Na₃Th(PO₄)(P₂O₇) in #2 by r2SCAN meta-GGA => hydrostatic pressure coefficient of the energy gap 48.5 meV/GPa, calculated band gap volume deformation potential -3.23 eV, calculated volume deformation potential of the minimum direct band gap -3.28 eV, bulk modulus B 66.7 GPa